Calculated properties

Task: estimate the SevenNet-0 (machine-learned potential) result for Tl2NbBr2I4 [I4/mmm] (remark: doubtful: it relaxed to a cell whose proportions differ from the given one's by over 8%).
Answer: conventional cell volume (18 atoms) 715.4 Å³

Task: estimate the MACE-MPA-0 (machine-learned potential) result for NaCaIrH6 [F-43m].
Answer: conventional cell volume 379.3 Å³ and number of formula units Z 4

Task: estimate the r2SCAN+rVV10 result for Gd4Te7 [P2].
Answer: conventional cell volume 333.1 Å³ and number of atoms in the cell 11

Task: estimate the r²SCAN result for Ta2ZnGa2Al3 [P-4m2].
Answer: conventional cell volume 124.5 Å³ and number of formula units Z 1

Q: What does DFT-LDA give for Mg2SSe [R3m]?
A: The conventional cell volume (hexagonal axes) is 283.5 Å³ and the number of formula units Z is 3.

Q: What does SG4 give for In3B2AsSb4 [R3m]?
A: The conventional cell volume (hexagonal axes, Z = 3) is 779.5 Å³.

Task: estimate the HSE result for CoCO3 (cobalt(II) carbonate) [R-3c].
Answer: conventional cell volume (hexagonal axes, Z = 6) 282.0 Å³

Q: What does GGA-PBEsol give for Pt3AgSi6 [R-3m]?
A: The conventional cell volume (hexagonal axes) is 492.4 Å³, the number of atoms in the cell is 30 and the volume per atom is 16.41 Å³.

Task: estimate the HSE result for Pb4CdS5 [I4/m].
Answer: conventional cell volume (Z = 2) 509.0 Å³ and volume per atom 25.45 Å³

Task: estimate the GGA-PBEsol result for BaCaBiH [P-6m2].
Answer: conventional cell volume (4 atoms) 113.0 Å³

Task: estimate the r2SCAN+rVV10 result for Ba4Fe6O12(SeO4) [I-43m].
Answer: conventional cell volume 996.3 Å³ and number of formula units Z 2

Task: estimate the PET-OMat-S (machine-learned potential) result for Fe5Sn4Si [P4/mmm].
Answer: conventional cell volume (10 atoms) 145.6 Å³

Q: What does PET-OMat (a learned potential that was trained on PBE), at its own relaxed structure and not DFT's give for hexagonal P4O10 [R3c]?
A: The conventional cell volume (hexagonal axes, 84 atoms) is 1375 Å³.

Q: What does r2SCAN+rVV10 give for ZrTeS [P-3m1]?
A: The conventional cell volume (Z = 2) is 159.7 Å³ and the volume per atom is 26.61 Å³.

Q: What does GGA-PBEsol give for ThCr2Si2-type BaNi2As2?
A: The conventional cell volume is 192.8 Å³, the number of atoms in the cell is 10 and the volume per atom is 19.28 Å³.

Task: estimate the PET-OMat-S (machine-learned potential) result for CdHg5S6 [Pm].
Answer: conventional cell volume 322.0 Å³ and number of atoms in the cell 12